Within DFT-r2SCAN, rhombohedral Fe4Co8AlSi3 in R-3m, rhombohedral is found to have an E_above_hull of 0.0 meV atom⁻¹, a cohesion energy of 5.05 eV atom⁻¹, a D(E_F) of 0.15 per eV per atom, an unenhanced Sommerfeld coefficient γ of 5.8 mJ/(mol K²) and a theoretical density of 7.57 g/cm³.